{"compound": "Fe2 Ge1 Si1 Y1", "space_group": "I4mm", "system": "under biaxial strain of +1.5% in the (001) plane, other dimensions fixed", "method": "MACE-MPA-0 (machine-learned potential)", "softest optical mode frequency at q = 0 (negative if unstable) [cm^-1]": 104.9}
{"compound": "H4 Mg2 Pd1", "space_group": "I4/mmm", "method": "MACE-MPA-0 (machine-learned potential)", "formation energy per atom [eV per atom]": -0.25}
{"compound": "CoGa deposited on InAs(100)", "method": "r2SCAN with HSE06 band edges", "remark": "this method failed a lab check: a barrier's change between two contacts on one III–V crystal; this method failed a lab check: a barrier's change between two nitrides or other such compounds on Si or Ge", "φBn [eV]": -0.115, "φBp [eV]": 0.364}
{"compound": "C1 Ru1 Sn1 Y2", "space_group": "P4/mmm", "method": "r2SCAN meta-GGA", "CIE L*": 77, "colour parameter a*": 0.00, "colour coordinate b*": -3, "CIELAB chroma C*": 3}
{"compound": "CdZn3Se4", "space_group": "Amm2", "system": "interstitial Zn", "method": "r2SCAN+rVV10 with HSE06 band edges", "remark": "further charges may be stable", "transition level (+2/0) above Ev [eV]": 1.92, "transition level (+2/0) below Ec [eV]": 0.11}
{"compound": "ordered Nb0.5Ta0.5Al3", "space_group": "C2/m", "method": "vdW-DF-cx", "remark": "doubtful: it includes the strain energy of another functional's geometry", "formation energy per atom [eV per atom]": -0.36}
{"compound": "RuCo6Ag3", "space_group": "P3m1", "system": "+1.2% uniaxial strain along [1-100]", "method": "DFT (PBEsol)", "computed bandgap [eV]": 0.00}
{"compound": "Na1 O7 P2 Tm1", "space_group": "C2", "method": "r2SCAN meta-GGA", "minimum phosphorus–oxygen bond distance d_min [Å]": 1.51, "minimum thulium–oxygen bond distance d_min [Å]": 2.18, "minimum sodium–oxygen bond distance d_min [Å]": 2.32}
{"compound": "B1 Cr1 Ni1", "space_group": "C2/m", "method": "r2SCAN meta-GGA", "imaginary part of the interband dielectric function at 0.5 eV": 73, "imaginary part of the interband dielectric function at 0.75 eV": 52, "imaginary part of the interband dielectric function at 1 eV": 40, "imaginary part of the interband dielectric function at 1.25 eV": 44, "imaginary part of the interband dielectric function at 1.5 eV": 35, "imaginary part of the interband dielectric function at 2 eV": 30}
{"compound": "Al7P2As3Bi2", "space_group": "R3m", "system": "+0.8% biaxial strain in the (0001) plane", "method": "DFT (PBEsol)", "cell volume per atom [Å³ per atom]": 24.7}
{"compound": "Ba1 C2 Ni1", "space_group": "Amm2", "method": "r2SCAN + SOC", "remark": "The undoped crystal's own electrons and holes change the coefficient by 10 μV/K or more up to 10¹⁸ per cm³ at 300 K, up to 10²⁰ at 600 K and up to 10²⁰ at 900 K, and the second set's often at heavier doping and lower temperature too. Those values, of which some even have their sign reversed, hang on the gap, and on giving electrons and holes the same relaxation time. r2SCAN usually makes a gap too narrow. HSE06 gives these bands a gap of 0.77 eV", "Sa (undoped, 300 K) [μV/K]": -450, "Sa (undoped, 600 K) [μV/K]": -355, "Sa (undoped, 900 K) [μV/K]": -327, "intrinsic Seebeck coefficient along the b axis at room temperature [μV/K]": -298, "intrinsic Seebeck coefficient along the b axis at 600 K [μV/K]": -215, "intrinsic Seebeck coefficient along the b axis at 900 K [μV/K]": -164}
{"compound": "Li2CrO3", "space_group": "C2/c", "method": "r2SCAN+U", "cell volume per atom [Å³ per atom]": 9.9}
{"compound": "tetragonal SrNb4O6(001) on top of monoclinic Li3TaO4(001)", "method": "r2SCAN+rVV10", "remark": "this method failed a lab check: work of separation", "W_sep [J/m^2]": 1.99}
{"compound": "Cr1 O7 P2 Sr1", "space_group": "P21/c", "system": "at T = 600 K", "method": "r2SCAN+U", "lattice thermal conductivity along the a axis [W/(m K)]": 1.3, "κL along b [W/(m K)]": 1.7, "κph ∥ c [W/(m K)]": 1.6}
{"compound": "Se7 Ta1 Te1 W3", "space_group": "P3m1", "system": "Bi at the Te position (Bi_Te), 1 out of 4", "method": "rVV10", "density of states N(E) averaged over approximately EF ± 0.4 eV [states/eV per atom]": 0.203}
{"compound": "KTl2InBr4", "space_group": "P2/m", "method": "DFT (PBEsol)", "computed bandgap [eV]": 1.55}
{"compound": "ordered CaPb2Te1.5Se1.5", "space_group": "Pmmm", "method": "r2SCAN meta-GGA", "median of the energy distribution of optical transitions [eV]": 3.228}
{"compound": "In1 Pa1 Se4 Tl2", "space_group": "P2/m", "method": "r2SCAN+rVV10", "Se 4p contribution to N(EF) in states per eV per Se atom": 0.15}
{"compound": "Mn2CrO5", "space_group": "P2/c", "method": "r2SCAN+U shifted to the HSE06 gap", "computed energy difference ΔE (absorption onset minus band gap) [eV]": 0.13, "energy at which direct absorption first reaches 10 per micrometre [eV]": 2.09, "direct optical absorption coefficient α at λ = 589 nm [per μm]": 11, "ideal solar cell efficiency η (thickness L = 0.5 μm, direct absorption) [%]": 23.7}
{"compound": "Ga1 Nb1 Pd1", "space_group": "I4mm", "method": "r2SCAN meta-GGA", "cell volume per atom [Å³ per atom]": 15.5}
{"compound": "In2SbTe", "space_group": "P4/mmm", "method": "r2SCAN+rVV10", "ρλ along the worst axis [×10⁻¹⁶ Ω m²]": 18.3}
{"compound": "ZrTe (zirconium monotelluride)", "space_group": "P-6m2", "system": "under biaxial strain of +2.4% in the (10-10) plane, other dimensions fixed", "method": "PET-OMat-S (machine-learned potential)", "softest optical mode frequency at q = 0 (negative if unstable) [cm^-1]": 182.3}
{"compound": "L12 CrPt3", "space_group": "Pm-3m", "system": "-1.5% biaxial strain in the (001) plane", "method": "PET-OMat-S (machine-learned potential)", "softest optical mode frequency at q = 0 (negative if unstable) [cm^-1]": 109.1}
{"compound": "Ge2 In3 Ir1 Sr3", "space_group": "P-62m", "method": "r2SCAN meta-GGA", "absorption cross section per unit volume of a small sphere in water from 400 to 700 nm [μm²/μm³]": 16, "absorption cross section per unit volume of a small sphere in water from 700 to 1350 nm [μm²/μm³]": 4.7}
{"compound": "Sc2 Sn1", "space_group": "P63/mmc", "method": "r2SCAN meta-GGA", "density of states at the Fermi level with spin-orbit coupling [per eV per atom]": 0.44}
{"compound": "SrGe(BO3)2", "space_group": "R-3", "method": "r2SCAN meta-GGA", "electron eff. mass (ab plane) [m_e]": 0.85, "electron effective mass along the c axis [m_e]": 6.7}
{"compound": "Co2 Cu3 Mo3", "space_group": "R32", "system": "constrained to the Mo3Rh2Cu3 lattice", "method": "MACE-MPA-0 (machine-learned potential)", "incompressibility [GPa]": 128}
{"compound": "Ga(010) on a TaN(10−11) (ε-TaN structure) substrate", "method": "r2SCAN+rVV10", "W_sep [J/m^2]": 2.12, "W_adh (upper limit 2 × metal surface energy) [J/m^2]": 2.12, "interfacial spacing d [Å]": 1.53}
{"compound": "Co1 F6 Fr2", "space_group": "Fm-3m", "method": "r2SCAN+U", "distance to the convex hull [meV per atom]": 0.0, "density [g/cm3]": 5.44, "formation enthalpy with spin-orbit coupling [eV per atom]": -2.475}
{"compound": "BaIr0.25Rh0.75In2", "space_group": "Cmcm", "system": "substitutionally disordered alloy", "method": "r2SCAN meta-GGA", "cell volume per atom [Å³ per atom]": 26.2}
{"compound": "Ba3 C1 F7 O3 Sc1", "space_group": "Cmcm", "system": "negative charge carriers (e⁻)", "method": "HSE06 + SOC", "remark": "The electrons are so heavy that they may hop rather than move in bands, which the calculation assumes", "Seebeck coefficient S at room temperature and doping concentration 1e+18 cm⁻³ [μV/K]": -743, "Seebeck coefficient S at room temperature and doping concentration 1e+19 cm⁻³ [μV/K]": -545, "Seebeck coefficient S at room temperature and doping concentration 1e+20 cm⁻³ [μV/K]": -347, "Seebeck coefficient S at room temperature and doping concentration 1e+21 cm⁻³ [μV/K]": -152}
{"compound": "Ca1 Cu1 N1", "space_group": "P42/mmc", "system": "Co at the Cu position (Co_Cu)", "method": "r2SCAN with HSE06 band edges", "remark": "further charges may be stable", "no. of unpaired electrons for defect charge +1": 3, "no. of unpaired electrons for defect charge 0": 2}